compound; space group; system; method; remark; result; experimental value
SnGe5Si; P-1, no. 2; -; r2SCAN meta-GGA; -; average volume per atom 23.9 Å3/atom; -
GaAl2K3Sb3H3; Cm, no. 8; -; r2SCAN meta-GGA; -; average volume per atom 26.0 Å3/atom; -
AlMnSr2O6; Fm-3m, no. 225; -; r2SCAN+U; -; "real relative permittivity (n² − k²) at 633 nm 3.3; imaginary part of the relative permittivity at 633 nm 0.15"; -
AmYN2; R-3m, no. 166; -; HSE06 hybrid DFT; -; theoretical E_g (one spin channel) 1.92 eV; -
Zn2YBaGe2; P6_3/mmc, no. 194; -; r2SCAN meta-GGA; -; "Ba magnetic moment 0.10 Bohr magnetons; Y magnetic moment 0.08 Bohr magnetons"; -
Sn3AsO4F3; R3, no. 146; -; r2SCAN shifted to the HSE06 gap; -; "direct absorption edge (α = 1 μm⁻¹) 4.69 eV; theoretical optical absorption onset relative to E_g 0.04 eV; direct absorption edge (α = 10 μm⁻¹) 4.92 eV; direct-transition absorption coefficient α(589 nm) 0.00 per μm; ideal solar cell efficiency for a 0.5 μm thick absorber with direct absorption only 0.0 %"; -
CrSr3O5; P4/nmm, no. 129; -; r2SCAN+U; -; average volume per atom 16.8 Å3/atom; -
NiBa3; Cmcm, no. 63; -; r2SCAN+rVV10; -; "number of electrons in occupied 5p states per Ba atom 6.0; barycentre of the filled part of the Ba 5p band referenced to the Fermi energy -14.25 eV; number of electrons in occupied 3d states per Ni atom 9.2; barycentre of the filled part of the Ni 3d band referenced to the Fermi energy -1.31 eV"; -
CdCu2P8; P1, no. 1; -; r2SCAN+rVV10; -; phonon thermal conductivity κ_ph in the direction where it is highest, from the Boltzmann equation with r2SCAN at room temperature 2.59 W/mK; -
Cd2SeO6H2; C2/c, no. 15; -; r2SCAN meta-GGA; -; formation energy per atom -1.10 eV/atom; -
Ag2F3; C2/c, no. 15; -; r2SCAN meta-GGA; -; "elastic tensor component C44 11.6 GPa; elastic tensor component C55 21.3 GPa; elastic tensor component C66 12.1 GPa; elastic tensor component C15 16.1 GPa; elastic tensor component C25 7.6 GPa; elastic tensor component C35 25.7 GPa"; -
Mg2ZnN2; I4/mmm; O on N's site, in equilibrium with the phases into which the crystal would decompose; r2SCAN with HSE06 band edges; further charges may be stable; formation energy at the VBM for charge state 0 1.09 eV; -
tetragonal germanium disulfide; I-42d, no. 122; -; r2SCAN+rVV10; -; theoretical bandgap energy 2.80 eV; GeS2 (phase not stated): band gap 3.4 eV
Ca3Be2(HPO4)2(PO4)2·4H2O; P-1; -; r2SCAN meta-GGA; -; "elastic tensor component C11 101 GPa; elastic tensor component C12 39.1 GPa; elastic tensor component C13 49.1 GPa; elastic tensor component C22 98.1 GPa; elastic tensor component C23 30.6 GPa; elastic tensor component C33 82.1 GPa"; -
Sr6RhAu; C2/m; -; r2SCAN+rVV10; -; "interlayer spacing in the crystal 6.43 angstrom; min. interlayer contact length 4.36 angstrom"; -
ZnLu2S4; P-3m1, no. 164; gap: HSE06, wavelength: 589, thickness: 500; r2SCAN+rVV10 with independent particles and HSE06's gap; -; "variation of the optical absorption onset with polarisation 0.04 eV; abs. coeff. (589 nm) 0.34 per μm; photovoltaic efficiency limit for an absorber thickness of 500 nm 7.9 %; ion-clamped dielectric constant within the independent-particle approximation (IPA) 5.80"; -
4H-silicon carbide; -; chlorine–silicon defect pair (Cl_C–Si_C); HSE06 hybrid DFT; -; "E_b ((Cl_C–Si_C)³⁺ from Cl_C³⁺ + Si_C⁰, positive = bound) 0.04 eV; E_b ((Cl_C–Si_C)²⁺ from Cl_C²⁺ + Si_C⁰, positive = bound) 0.02 eV; E_b ((Cl_C–Si_C)⁺ from Cl_C⁺ + Si_C⁰, positive = bound) 0.00 eV; E_b ((Cl_C–Si_C)⁰ from Cl_C⁰ + Si_C⁰, positive = bound) -0.07 eV; E_b ((Cl_C–Si_C)⁻ from Cl_C⁻ + Si_C⁰, positive = bound) -0.06 eV"; -
CoAuCu; P3m1; +3% biaxial strain in the (11-20) plane; HSE06 hybrid DFT; -; lowest zone-centre optic mode frequency (negative when imaginary) -26.80 cm⁻¹; -
(1 0 0)-oriented Mo3FeS4 surface; P-1, no. 2; Fe-terminated, with S beneath, from the bulk band edges; HSE06 hybrid DFT; -; surface electron affinity 3.99 eV; -
ZnRu2Nb; P4/mmm, no. 123; -; r2SCAN meta-GGA; -; "number of electrons in occupied 4d states per Nb atom 4.1; barycentre of the filled part of the Nb 4d band referenced to the Fermi energy -3.15 eV; number of electrons in occupied 4d states per Ru atom 7.5; barycentre of the filled part of the Ru 4d band referenced to the Fermi energy -2.36 eV; number of electrons in occupied 3d states per Zn atom 9.9; barycentre of the filled part of the Zn 3d band referenced to the Fermi energy -6.84 eV"; -
Sn3ZnTi5; P6_3/mcm, no. 193; -; r2SCAN meta-GGA; -; "closest Ti–Zn contact distance 2.61 angstrom; closest Ti–Sn contact distance 2.79 angstrom; first-neighbor distance r(Ti–Ti) 2.79 angstrom"; -
KMg2AlF8; C2/m; -; r2SCAN meta-GGA; -; "m*_DOS (electrons) 0.58 m_e; effective density of states at the conduction band edge at room temperature 1.1e+19 cm^-3; energy of the next conduction band above the lowest one 2.85 eV; hole mass 5.7 m_e; m*_DOS,h 13 m_e; effective density of states in the valence band at room temperature 1.2e+21 cm^-3"; -
SrAmVO4; I4mm; -; r2SCAN+U; -; "Am magnetic moment 5.69 Bohr magnetons; V magnetic moment 1.27 Bohr magnetons"; -
BiAu10Ba; Pmmm, no. 47; -; r2SCAN meta-GGA; -; resistivity–mean free path product along the worst axis 28.4 ×10⁻¹⁶ Ω m²; -